Simulation summary

[r²SCAN] Ru5Si3 (space group Pbam): magnetic moment = 0.00 μB/formula unit
[HSE] Cu2Ga2TeSe3 (space group C2): magnetic moment = 0.00 μB/formula unit
[r2SCAN+rVV10] K4ZnP2 (space group R-3m): magnetic moment = 0.00 μB/formula unit
[HSE] Mn3Fe3Co5Si5 (space group R3m) (remark: another spin order may be lower): magnetic moment = 20.31 μB/formula unit
[r²SCAN] Mg4CdSe5 (space group P3m1): magnetic moment = 0.00 μB/formula unit
[HSE12s] GdLiO2 (space group R-3m) (remark: other calculations of this phase find no net moment): magnetic moment = 7.0 μB/formula unit
[GGA-PBEsol] CuAlCr4S8 (space group F-43m) (remark: other calculations of this phase find no net moment): magnetic moment = 11.94 μB/formula unit
[r²SCAN] Co3GeSb5 (space group P2/m): magnetic moment = 0.30 μB/formula unit
[GGA-PBE] CaLaB8 (space group Cmmm): magnetic moment = 0.00 μB/formula unit
[r2SCAN+rVV10] Na2Li4Au3Sn3 (space group P3m1): magnetic moment = 0.00 μB/formula unit
[r²SCAN] Sc3NbN4 (space group Pm-3m): magnetic moment = 0.00 μB/formula unit
[r²SCAN] YBi2ReO8 (space group P-1): magnetic moment = 0.00 μB/formula unit
[r²SCAN] Rb4MnNi2O6 (space group C2/m) (remark: another spin order may be lower): magnetic moment = 5.00 μB/formula unit
[r2SCAN+U] Li4UO5 (space group I4/m): magnetic moment = 0.00 μB/formula unit
[GGA-PBE] Cs2TlBiF6 (space group Fm-3m): magnetic moment = 0.00 μB/formula unit
[r2SCAN+rVV10] GeTe (space group Pnma): magnetic moment = 0.00 μB/formula unit